Rh$_{2}$UO$_{6}$ in No. 136 / r²SCAN / phonon entropy S$_{ph}$(50 K): 9.0 J/(mol K) / phonon entropy S$_{ph}$(100 K): 36.9 J/(mol K) / phonon entropy S$_{ph}$(200 K): 104.4 J/(mol K) / phonon entropy S$_{ph}$(298 K): 164.7 J/(mol K) / phonon entropy S$_{ph}$(600 K): 297.9 J/(mol K) / phonon entropy S$_{ph}$(1000 K): 406.8 J/(mol K)
Cu$_{3}$Al$_{4}$PaO$_{12}$ in No. 204 / r²SCAN / energy above hull (E$_{hull}$): 40 meV atom⁻¹ / cohesion energy: 5.85 eV per atom / N(E$_{F}$): 0.63 per eV per atom / unenhanced Sommerfeld coefficient γ: 30.0 mJ/(mol K²) / volumetric mass density: 6.52 g cm⁻³ / DFT+SOC formation energy: -2.524 eV per atom
Sr2AuTe in Cmcm / r²SCAN+rVV10 / energy above hull (E$_{hull}$): 91 meV atom⁻¹ / cohesion energy: 3.87 eV per atom / N(E$_{F}$): 0.43 per eV per atom / unenhanced Sommerfeld coefficient γ: 4.08 mJ/(mol K²) / volumetric mass density: 6.22 g cm⁻³ / DFT+SOC formation energy: -1.315 eV per atom
Sr$_{3}$P$_{14}$ in No. 14 / r²SCAN / molar heat capacity at constant volume at 50 K: 110 J/(mol K) / molar heat capacity at constant volume at 100 K: 201 J/(mol K) / molar heat capacity at constant volume at 200 K: 318 J/(mol K) / molar heat capacity at constant volume at 298 K: 367 J/(mol K) / molar heat capacity at constant volume at 600 K: 408 J/(mol K) / molar heat capacity at constant volume at 1000 K: 418 J/(mol K)